{"formula": "alpha-PdCl2", "case": "temperature: 600", "xc": "a constant relaxation time in r2SCAN with spin-orbit coupling", "thermopower of the undoped material at 600 K [μV K⁻¹]": -54}
{"formula": "intermetallic Y2RhAg", "sg": "P4/mmm", "xc": "r2SCAN meta-GGA", "volume per atom [Å³ per atom]": 22}
{"formula": "yttrium silver selenide YAgSe2", "sg": "R3m", "xc": "r2SCAN meta-GGA", "theoretical minimum direct band gap [eV]": 2.20}
{"formula": "CsRuRhP2", "sg": "I-4m2", "xc": "r2SCAN+rVV10", "ρ [g/cc]": 5.98, "E_coh [eV per atom]": 4.92, "electronic density of states at the Fermi level N(EF) [per eV per atom]": 0.273}